Computed values

[SCAN+rVV10] NbO₄Rb₃ in I4̄2m, tetragonal, +3% biaxial strain in the (100) plane: average electron effective mass = 0.59 mₑ
[r²SCAN+rVV10] In2Ta3Cl9 in C2/m (remark: without LO-TO splitting): top zone-centre optical mode = 338 1/cm
[r²SCAN] antiperovskite Fe₃NNi: reflectance at a wavelength of 450 nm = 48 %, reflectance at a wavelength of 550 nm = 48 %, reflectance at a wavelength of 633 nm = 47 %, reflectance at a wavelength of 650 nm = 48 %
[r²SCAN] Al₂GaHf₃NiRu₂ in Amm2, orthorhombic: Al-site Vzz = 1.01 ×10²¹ V/m², electric field gradient asymmetry η at the aluminum nucleus = 0.04, magnitude of the Al quadrupole coupling constant = 3.59 MHz, highest NQR transition frequency for Al = 1.08 MHz
[r²SCAN] Gd3Co2Ge4 in C2/m: elastic stiffness C11 = 148 GPa, elastic stiffness C12 = 79.5 GPa, elastic stiffness C13 = 41.7 GPa, elastic stiffness C22 = 185 GPa, elastic stiffness C23 = 36.8 GPa, elastic stiffness C33 = 203 GPa
[r²SCAN] CaSe₃Sn₂ in P3̄m1, trigonal: average electron effective mass = 0.19 mₑ
[r²SCAN] GaMg₁₄Zn in P6̄m2, hexagonal: CIELAB lightness L* = 96, CIELAB a* = 0.00, CIELAB b* = 0.00, CIELAB chroma = 0.00
[r²SCAN] O₈P₂SrZr in P1̄, triclinic: valence-band hole effective mass at an angle of 16° to a = 3.6 mₑ, effective mass of holes at 19° to the ab-plane normal = 4.4 mₑ, effective hole mass at 20 degrees from the direction perpendicular to the a–c plane = 19 mₑ
[r²SCAN+U] CaCrF₅ in C2/c, monoclinic, (001) face, outermost layer half a layer of CaF, subsurface F: displacement of surface fluorine atoms away from the middle of the slab = -0.01 Å, displacement of surface calcium atoms away from the middle of the slab = -0.86 Å
[PBEsol] Cd₄SSeTe₂ in C2/m, monoclinic: electronic DOS in a window of about ±0.2 eV centered on the Fermi energy = 0.285 states/eV per atom
[HSE06] GdBiSn₂O₇ in Fd3̄m, cubic, chemically disordered alloy (remark: The cell didn't keep the structure that is given, since the atoms of one kind of site moved 0.21 Å together, so its values are those of a distorted form): theoretical band gap Eg = 4.47 eV
[r²SCAN] Fe₄Ga₄La₃ in I4̄3m, cubic: average Bader volume per La atom = 24.1 Å^3, average Bader volume per Fe atom = 15.1 Å^3, average Bader volume per Ga atom = 23.4 Å^3
[G0W0 from r²SCAN] orthorhombic distrontium silicide: G0W0 onset of fast impact ionisation for electrons = 2.9 eV, theoretical G0W0 quasiparticle gap used in the ionisation rate calculation = 0.93 eV, G0W0 electron lifetime at 15 eV above the CBM = 0.27 fs
[r²SCAN] ScAlCO in P63mc: electron effective mass in the ab plane = 0.48 mₑ, me* along c = 2.3 mₑ
[r²SCAN+rVV10] C₁₀H₈Br₂Cl₂CuN₂ in P2₁/c, monoclinic: electron density-of-states effective mass = 17 mₑ, effective density of states for electrons at T = 300 K = 1.8e+21 cm⁻³, energy of the next same-spin conduction band above the lowest conduction band = 0.00 eV, hole density-of-states effective mass = 15 mₑ, effective valence band density of states (300 K) = 1.4e+21 cm⁻³, splitting between the top valence band and the next same-spin band = 0.00 eV
[r²SCAN] Gd₂Zn₁₇ in R3̄m, rhombohedral: reflectance at a wavelength of 450 nm = 64 %, reflectance at a wavelength of 550 nm = 61 %, reflectance at a wavelength of 633 nm = 59 %, reflectance at a wavelength of 650 nm = 59 %